Simulation summary

[r2SCAN] HfAg2F6 (C2/c): electron DOS mass m_de = 0.56 m0, electron effective density of states (Nc) at 300 K = 1e+19 per cm³, energy separation to the next conduction band = 2.36 eV, effective mass of holes = 8.3 m0, hole DOS effective mass = 12 m0, effective density of states for holes at T = 300 K = 1e+21 per cm³
[r2SCAN+rVV10] NaPuI4 (C2/m): electron DOS mass m_de = 20 m0, electron effective density of states (Nc) at 300 K = 2.3e+21 per cm³, energy separation to the next conduction band of the same spin = 0.08 eV, hole DOS effective mass = 26 m0, effective density of states for holes at T = 300 K = 3.3e+21 per cm³, energy offset ΔE to the next same-spin valence band = 0.11 eV
[r2SCAN+rVV10] RbPCl6 (C2/c): electron DOS mass m_de = 2.9 m0, electron effective density of states (Nc) at 300 K = 1.2e+20 per cm³, energy separation to the next conduction band = 0.00 eV, effective mass of holes = 4.1 m0, hole DOS effective mass = 4.3 m0, effective density of states for holes at T = 300 K = 2.3e+20 per cm³
[r2SCAN+rVV10] diammonium hexachloropalladate (Fm-3m): electron DOS mass m_de = 1.3 m0, electron effective density of states (Nc) at 300 K = 3.7e+19 per cm³, energy separation to the next conduction band = 0.88 eV, effective mass of holes = 1.8 m0, hole DOS effective mass = 7.6 m0, effective density of states for holes at T = 300 K = 5.3e+20 per cm³
[r2SCAN] Rb2GeO3 (P2_1/c): electron DOS mass m_de = 0.44 m0, electron effective density of states (Nc) at 300 K = 7.2e+18 per cm³, energy separation to the next conduction band = 0.56 eV, hole DOS effective mass = 24 m0, effective density of states for holes at T = 300 K = 3e+21 per cm³, energy separation between the two highest valence bands = 0.00 eV
[r2SCAN] Fr3AmP2O8 (P-3m1): electron DOS mass m_de = 16 m0, electron effective density of states (Nc) at 300 K = 1.6e+21 per cm³, energy separation to the next conduction band of the same spin = 2.40 eV, effective mass of holes = 28 m0, hole DOS effective mass = 17 m0, effective density of states for holes at T = 300 K = 1.8e+21 per cm³
[r2SCAN] SnTl3Rb3O8 (R-3m): electron DOS mass m_de = 0.34 m0, electron effective density of states (Nc) at 300 K = 4.9e+18 per cm³, energy separation to the next conduction band = 2.29 eV, effective mass of holes = 2.2 m0, hole DOS effective mass = 2.4 m0, effective density of states for holes at T = 300 K = 9.1e+19 per cm³
[r2SCAN+U] Ni5O8 (Imm2): electron DOS mass m_de = 7.7 m0, electron effective density of states (Nc) at 300 K = 5.3e+20 per cm³, energy separation to the next conduction band of the same spin = 0.23 eV, energy separation to the opposite-spin conduction band minimum = 0.24 eV, effective mass of holes = 2.0 m0, hole DOS effective mass = 1.2 m0
[r2SCAN+U] UTl2F6 (Immm): electron DOS mass m_de = 16 m0, electron effective density of states (Nc) at 300 K = 1.5e+21 per cm³, energy separation to the next conduction band of the same spin = 0.01 eV, energy separation to the opposite-spin conduction band minimum = 0.91 eV, effective mass of holes = 6.8 m0, hole DOS effective mass = 3.1 m0
[r2SCAN] MoAgTlO5 (C2/c): electron DOS mass m_de = 1.7 m0, electron effective density of states (Nc) at 300 K = 5.4e+19 per cm³, energy separation to the next conduction band = 1.39 eV, effective mass of holes = 6.0 m0, hole DOS effective mass = 9.2 m0, effective density of states for holes at T = 300 K = 7e+20 per cm³
[r2SCAN+rVV10] C10H7ClN4 (P-1): electron DOS mass m_de = 5.2 m0, electron effective density of states (Nc) at 300 K = 3e+20 per cm³, energy separation to the next conduction band = 0.04 eV, effective mass of holes = 5.1 m0, hole DOS effective mass = 6.1 m0, effective density of states for holes at T = 300 K = 3.8e+20 per cm³
[r2SCAN] AuLa4LiO8 (Cmmm): electron DOS mass m_de = 3.1 m0, electron effective density of states (Nc) at 300 K = 1.4e+20 per cm³, energy separation to the next conduction band = 2.43 eV, effective mass of holes = 4.4 m0, hole DOS effective mass = 7.3 m0, effective density of states for holes at T = 300 K = 5e+20 per cm³
[r2SCAN] SrAl3(BO3)4 (R32): electron DOS mass m_de = 6.8 m0, electron effective density of states (Nc) at 300 K = 4.4e+20 per cm³, effective mass of holes = 5.4 m0, hole DOS effective mass = 6.4 m0, effective density of states for holes at T = 300 K = 4.1e+20 per cm³, energy offset ΔE to the next same-spin valence band = 0.00 eV
[r2SCAN+rVV10] Y2BaS4 (Pnma): electron DOS mass m_de = 0.60 m0, electron effective density of states (Nc) at 300 K = 1.2e+19 per cm³, energy separation to the next conduction band = 0.26 eV, effective mass of holes = 1.0 m0, hole DOS effective mass = 1.4 m0, effective density of states for holes at T = 300 K = 4.1e+19 per cm³
[r2SCAN] Sn2Pt2NbSc (Pmn2_1): electron DOS mass m_de = 1.3 m0, electron effective density of states (Nc) at 300 K = 3.7e+19 per cm³, energy separation to the next conduction band = 0.00 eV, effective mass of holes = 0.86 m0, hole DOS effective mass = 1.1 m0, effective density of states for holes at T = 300 K = 3e+19 per cm³
[r2SCAN+rVV10] SnLi2Cl6 (P-31m): electron DOS mass m_de = 0.96 m0, electron effective density of states (Nc) at 300 K = 2.4e+19 per cm³, energy separation to the next conduction band = 3.54 eV, effective mass of holes = 3.3 m0, hole DOS effective mass = 7.3 m0, effective density of states for holes at T = 300 K = 4.9e+20 per cm³
[r2SCAN] V5CdRb4O15Cl (P4): electron DOS mass m_de = 12 m0, electron effective density of states (Nc) at 300 K = 1e+21 per cm³, energy separation to the next conduction band = 0.98 eV, effective mass of holes = 8.8 m0, hole DOS effective mass = 11 m0, effective density of states for holes at T = 300 K = 8.6e+20 per cm³
[r2SCAN+rVV10] SnBiLiTe3 (P3m1): electron DOS mass m_de = 0.25 m0, electron effective density of states (Nc) at 300 K = 3.1e+18 per cm³, energy separation to the next conduction band = 0.18 eV, effective mass of holes = 0.34 m0, hole DOS effective mass = 0.38 m0, effective density of states for holes at T = 300 K = 6e+18 per cm³
[r2SCAN] AlNa3As2 (Ibam): electron DOS mass m_de = 0.18 m0, electron effective density of states (Nc) at 300 K = 2e+18 per cm³, energy separation to the next conduction band = 0.34 eV, effective mass of holes = 1.3 m0, hole DOS effective mass = 4.2 m0, effective density of states for holes at T = 300 K = 2.2e+20 per cm³
[r2SCAN+U] Co3(AsO4)2 (I-4): electron DOS mass m_de = 0.28 m0, electron effective density of states (Nc) at 300 K = 3.8e+18 per cm³, energy separation to the next conduction band of the same spin = 0.55 eV, energy separation to the opposite-spin conduction band minimum = 0.04 eV, effective mass of holes = 17 m0, hole DOS effective mass = 12 m0
[r2SCAN+U+rVV10] KMnBr3 (Pnma): electron DOS mass m_de = 2.4 m0, electron effective density of states (Nc) at 300 K = 9.6e+19 per cm³, energy separation to the next conduction band of the same spin = 0.12 eV, effective mass of holes = 4.2 m0, hole DOS effective mass = 3.9 m0, effective density of states for holes at T = 300 K = 1.9e+20 per cm³
[r2SCAN] CaBi2RuO6 (C2): electron DOS mass m_de = 1.3 m0, electron effective density of states (Nc) at 300 K = 3.6e+19 per cm³, energy separation to the next conduction band of the same spin = 0.04 eV, effective mass of holes = 7.4 m0, hole DOS effective mass = 13 m0, effective density of states for holes at T = 300 K = 1.2e+21 per cm³
[r2SCAN+U] Ruddlesden-Popper Fe2Sr3O6: electron DOS mass m_de = 1.2 m0, electron effective density of states (Nc) at 300 K = 3.4e+19 per cm³, energy separation to the next conduction band of the same spin = 0.36 eV, effective mass of holes = 1.3 m0, hole DOS effective mass = 5.7 m0, effective density of states for holes at T = 300 K = 3.4e+20 per cm³
[r2SCAN+rVV10] AuAsS4 (P-1): electron DOS mass m_de = 2.2 m0, electron effective density of states (Nc) at 300 K = 8.1e+19 per cm³, energy separation to the next conduction band = 0.30 eV, effective mass of holes = 1.5 m0, hole DOS effective mass = 1.4 m0, effective density of states for holes at T = 300 K = 4.4e+19 per cm³
[r2SCAN] Na2ZnSiS4 (I-4): electron DOS mass m_de = 0.32 m0, electron effective density of states (Nc) at 300 K = 4.4e+18 per cm³, energy separation to the next conduction band = 0.41 eV, effective mass of holes = 2.7 m0, hole DOS effective mass = 7.3 m0, effective density of states for holes at T = 300 K = 5e+20 per cm³
[r2SCAN+rVV10] PtCs2Cl4F2 (I4/mmm): electron DOS mass m_de = 2.4 m0, electron effective density of states (Nc) at 300 K = 9.4e+19 per cm³, energy separation to the next conduction band = 0.90 eV, effective mass of holes = 3.0 m0, hole DOS effective mass = 5.9 m0, effective density of states for holes at T = 300 K = 3.6e+20 per cm³
[r2SCAN+U] rubidium hexafluorotungstate(V) (P-1): electron DOS mass m_de = 8.5 m0, electron effective density of states (Nc) at 300 K = 6.2e+20 per cm³, energy separation to the next conduction band of the same spin = 0.01 eV, energy separation to the opposite-spin conduction band minimum = 0.48 eV, effective mass of holes = 23 m0, hole DOS effective mass = 11 m0
[r2SCAN+rVV10] Ba6As3Br2Cl (P-3m1): electron DOS mass m_de = 1.1 m0, electron effective density of states (Nc) at 300 K = 2.9e+19 per cm³, energy separation to the next conduction band = 0.15 eV, effective mass of holes = 3.3 m0, hole DOS effective mass = 10 m0, effective density of states for holes at T = 300 K = 8.4e+20 per cm³
[r2SCAN+U] NiSrF6 (R-3m): electron DOS mass m_de = 16 m0, electron effective density of states (Nc) at 300 K = 1.6e+21 per cm³, energy separation to the next conduction band = 0.00 eV, effective mass of holes = 3.3 m0, hole DOS effective mass = 3.8 m0, effective density of states for holes at T = 300 K = 1.8e+20 per cm³
[r2SCAN+rVV10] AgCs5O2Se (P4/mmm): electron DOS mass m_de = 2.1 m0, electron effective density of states (Nc) at 300 K = 7.7e+19 per cm³, energy separation to the next conduction band = 1.20 eV, effective mass of holes = 1.9 m0, hole DOS effective mass = 7.1 m0, effective density of states for holes at T = 300 K = 4.7e+20 per cm³
[r2SCAN+U+rVV10] MnF5 (P21): electron DOS mass m_de = 4.4 m0, electron effective density of states (Nc) at 300 K = 2.3e+20 per cm³, energy separation to the next conduction band of the same spin = 0.04 eV, energy separation to the opposite-spin conduction band minimum = 2.19 eV, effective mass of holes = 10 m0, hole DOS effective mass = 7.0 m0
[r2SCAN+U] MgMnP4O12 (C2/c): electron DOS mass m_de = 0.52 m0, electron effective density of states (Nc) at 300 K = 9.5e+18 per cm³, energy separation to the next conduction band of the same spin = 0.46 eV, hole DOS effective mass = 24 m0, effective density of states for holes at T = 300 K = 2.9e+21 per cm³, energy offset ΔE to the next same-spin valence band = 0.14 eV